At the r²SCAN+rVV10 level, C10H6N2S3 (P21) shows a calculated minimum direct band gap of 2.49 eV.
According to r²SCAN+U, CuSO4 (No. 2) has an average QTAIM atomic volume of Cu of 12.0 Å³, an average QTAIM atomic volume of S of 3.4 Å³ and an average QTAIM atomic volume of O of 14.6 Å³.
According to HSE06, holes trapped by the film itself in Al0.25Hf0.125O0.625 glass (remark: this method missed its lab check; a learned potential made the glass) has a standard deviation of the vertical +2 → +1 trap level above the valence band edge, taken over sites of 0.21 eV and a standard deviation of the vertical +1 → 0 trap level above the valence band edge, taken over sites of 0.40 eV.
At the r²SCAN+rVV10 level, C7H7I2N (Pbcn) shows an electron occupation of the 2p subshell per carbon atom of 2.8, an occupied C 2p band center relative to the valence band maximum of -5.01 eV, an electron occupation of the 1s subshell per hydrogen atom of 0.7, an occupied H 1s band center relative to the valence band maximum of -5.17 eV, an electron occupation of the 2p subshell per nitrogen atom of 3.5 and an occupied N 2p band center relative to the valence band maximum of -4.14 eV.
According to r²SCAN+rVV10, SrAl2Br8 (No. 13) has an atomic volume of 32.4 A^3/atom.
According to r²SCANh, Y3Ni6Zn5 (No. 71) has a magnetic moment per atom of 0.04 μB per atom.
According to r²SCAN+rVV10, Tl2BiNpS4 (P2/m) has an electron occupation of the 6s subshell per thallium atom of 1.9, an electron occupation of the 6p subshell per thallium atom of 0.9, an electron occupation of the 6s subshell per bismuth atom of 2.0 and an electron occupation of the 6p subshell per bismuth atom of 2.1.
At the PBEsol level, HfZr2PdNi3As4 (No. 6) shows a ΔEf of -0.84 eV per atom.
At the r²SCAN level, Hf3PbN (No. 221) shows a ΔEf of -0.57 eV per atom.
At the r²SCAN level, Y4Ta2Ga3C3 (C2/c) shows an electronic DOS at the Fermi energy of 0.28 per eV per atom.
According to r²SCAN, Ca3YS4 (No. 65) has a wavelength of the reflectance dip of 670 nm and a reflectivity at the dip of 2 %.
At the r²SCAN level, MgPd2Cu (I4/mmm) shows an electronic DOS at the Fermi energy of 0.22 per eV per atom.